First-principles data

| Formula | Symmetry | Functional | Result |
|---|---|---|---|
| Ir-Sn compound IrSn8 | P-62m | SG4 | unit cell volume 222.7 Å³; number of atoms in the cell 9 |
| Sr3GaO | Pm-3m | DFT (r2SCAN) | unit cell volume (5 atoms) 134.3 Å³; volume per atom 26.85 Å³ |
| hafnium zirconium selenide (HfZrSe4) | R-3m | DFT (PBEsol) | unit cell volume (hexagonal axes) 378.7 Å³; number of formula units Z 3; volume per atom 21.04 Å³ |
| GeSi4C | P3m1 | optB88-vdW | unit cell volume 106.1 Å³; number of atoms in the cell 6 |
| LiSrBO3 | P21/c | revPBE | unit cell volume 301.4 Å³; number of formula units Z 4; volume per atom 12.56 Å³ |
| MgZn3In4As4Se4 | R3m | SOGGA | unit cell volume (hexagonal axes, 48 atoms) 1233 Å³ |
| Li-Mg-Cd compound Li2MgCd | Fm-3m | PET-MAD-S 1.6 (machine-learned potential) | unit cell volume 291.2 Å³; number of formula units Z 4 |
| Ga | Cmce | DFT (r2SCAN) | unit cell volume (8 atoms) 153.3 Å³ |
| gold copper aluminum oxide (AuCuAl2O4) | P-6m2 | DFT (PBEsol) | unit cell volume 84.08 Å³; number of atoms in the cell 8; volume per atom 10.51 Å³ |
| Nb-Zn-Pt compound NbZnPt2 | P4/mmm | r²SCAN+SOC | unit cell volume (Z = 1) 61.86 Å³; volume per atom 15.47 Å³ |
| hafnium tantalum silicide (HfTaSi) | P4/nmm | SOGGA | unit cell volume 103.8 Å³; number of formula units Z 2 |
| Ag-Ga compound Ag7Ga5 | C2/m | DFT (PBEsol) | unit cell volume (Z = 2) 396.0 Å³ |
| silver gallium aluminum oxide (Ag2GaAlO4) | P-3m1 | MACE-MPA-0 (machine-learned potential) | unit cell volume 96.13 Å³; number of atoms in the cell 8 |
| thallium chloride (TlCl) | Fm-3m | DFT (PBE) | unit cell volume 276.0 Å³; number of formula units Z 4 |
| L10 NiPt | P4/mmm | SevenNet-l3i5 (machine-learned potential) | unit cell volume 26.97 Å³; number of formula units Z 1; volume per atom 13.48 Å³ |
| InB3N3As | Pmm2 | PBE+D3(BJ) | unit cell volume 140.5 Å³; number of atoms in the cell 8; volume per atom 17.57 Å³ |
| δ-Cr | - | MEAM (force field) | unit cell volume (8 atoms) 100.0 Å³; volume per atom 12.50 Å³ |
| BaCaSn | Pnma | hybrid DFT (HSE06) | unit cell volume 460.3 Å³; number of atoms in the cell 12 |
| tin carbide (SnC) | R3m | rev-vdW-DF2 | unit cell volume (hexagonal axes, Z = 6) 208.7 Å³ |
| MoVC | I-42d | hybrid DFT (HSE06) | unit cell volume (Z = 8) 279.0 Å³; volume per atom 11.62 Å³ |
| cobalt hafnium silicide (Co2HfSi) | P63/mmc | DFT (r2SCAN) | unit cell volume (Z = 2) 107.4 Å³ |
| CoPtSi2 | Pmc21 | DFT (PBEsol) | unit cell volume 104.5 Å³; number of atoms in the cell 8 |
| SrSiF6 | R-3m | DFT (r2SCAN) | unit cell volume (hexagonal axes, Z = 3) 279.4 Å³ |
| indium gallium aluminum arsenide (In3Ga2AlAs6) | C222 | DFT (PBEsol) | unit cell volume 607.8 Å³; number of formula units Z 2 |
| VOs7 | P-6m2 | DFT (r2SCAN) | unit cell volume (8 atoms) 112.0 Å³; volume per atom 14.00 Å³ |
| calcium tin selenide (Ca2SnSe3) | P-3m1 | DFT (PBEsol) | unit cell volume (6 atoms) 156.1 Å³ |
| NaAlSiO4 | I-4 | DFT (r2SCAN) | unit cell volume 185.9 Å³; number of atoms in the cell 14 |
| Cs2Li2P2Se6 | C2/m | DFT (r2SCAN) | unit cell volume 753.1 Å³; number of atoms in the cell 24; volume per atom 31.38 Å³ |
| zinc-blende InN | - | DFT (PBEsol) | unit cell volume 123.5 Å³; number of atoms in the cell 8 |
| zirconium ruthenium silicide (Zr6RuSi2) | P-62m | hybrid DFT (HSE06) | unit cell volume (9 atoms) 175.7 Å³; volume per atom 19.52 Å³ |
| Ga2BP3 | Cm | DFT (PBEsol) | unit cell volume 406.0 Å³; number of formula units Z 4 |
| BaNiPoO6 | P312 | r²SCAN+rVV10 | unit cell volume (Z = 1) 134.5 Å³ |